DFT results

## Ca2Co6As5 [I4/mmm]
PBE results
remark: another spin order may be lower
net magnetic moment: 0.99 μB/formula unit

## U2NBiSe2 [P-4m2]
rVV10 results
remark: another spin order may be lower
net magnetic moment: 5.32 μB/formula unit

## Sr2PbCdCl8 [R-3m]
vdW-DF3-opt2 results
net magnetic moment: 0.00 μB/formula unit

## ScRh3Sn2 [P6mm]
r2SCAN results
net magnetic moment: 0.00 μB/formula unit